Computed values

DFT (PBEsol) gives Hf2Sb (Fmmm) a unit cell volume of 512.8 Å³ and a number of formula units Z of 8.